First-principles data

crystal	space group	case	theory	remark	highest phonon wavenumber at q = 0 (without LO–TO splitting) [cm^-1]
YbCs2Cl4	I4/mmm	(001) in-plane biaxial strain of +0.75%	r²SCAN	without LO-TO splitting	235
SnCuLuS3	P21/m	-	GGA-PBEsol	without LO-TO splitting	305
NbTiCuO5	P21	-	HSE	without LO-TO splitting	954
MoBaSbO6	P312	-	r2SCAN+U	without LO-TO splitting	695
Cu3Si2	R-3m	+1.12% shear strain between [0001] and [1-100]	r²SCAN	without LO-TO splitting	342
Hf2N2Se	Immm	-	vdW-DF3-opt1	without LO-TO splitting	673
Ga2CuRu	P4/mmm	-	GGA-PBEsol	without LO-TO splitting	248
Ba2(PO4)I	P21/c	-	r²SCAN	without LO-TO splitting	1096
CuSr2O4	I4/mmm	-	r²SCAN	without LO-TO splitting	554
ZnMgF4	Pnc2	-	r²SCAN	without LO-TO splitting	519
Ga2Ag2CaSr	P-3m1	-	MACE-MPA-0 (machine-learned potential)	without LO-TO splitting	166
AuRb	Pm-3m	-	r²SCAN	without LO-TO splitting	71
GaInSeS	P-3m1	-	r2SCAN+rVV10	without LO-TO splitting	306
Ba2AlH7	C2/c	-	r²SCAN	without LO-TO splitting	1550
NbAsS	Immm	-	GGA-PBEsol	without LO-TO splitting	320
MgCa2Se3	Immm	-	r²SCAN	without LO-TO splitting	225
SnAuCo2	P4/mmm	(100) in-plane biaxial strain of +2%	r²SCAN	doubtful; without LO-TO splitting	208
ZrAg2Cs2Se4	C222	-	GGA-PBEsol	without LO-TO splitting	274
Pt10AlGaAs2	I4/mmm	-	SevenNet-l3i5 (machine-learned potential)	without LO-TO splitting	237
CsClF6	R-3m	-	HSE	without LO-TO splitting	613
Zn4Pb2S5Se	R3m	-	r²SCAN	without LO-TO splitting	327
BrCl	Cmcm	-	r2SCAN+rVV10	without LO-TO splitting	278
CH6BF4N3	R3m	at a pressure of 3 GPa	HSE06+D3	without LO-TO splitting	3688
VOF2	P1	-	r2SCAN+U	without LO-TO splitting	964
Ga2CrS4	P-3m1	-	rVV10	without LO-TO splitting	337
SnBa2SbS5	Cmc21	-	r2SCAN+rVV10	has imaginary modes; without LO-TO splitting	330
InGaWO6	P-31c	-	r²SCAN	without LO-TO splitting	816
Ta2Ba5O10	Cmc21	-	r²SCAN	has imaginary modes; without LO-TO splitting	802
MnV2	I4/mmm	-	PET-OMat-S (machine-learned potential)	without LO-TO splitting	357
TaAu5	C2/m	-	HSE	without LO-TO splitting	158
RhV2C	P63/mmc	-	PET-OMat-S (machine-learned potential)	without LO-TO splitting	714
B2 AlRu	-	-	HSE	without LO-TO splitting	317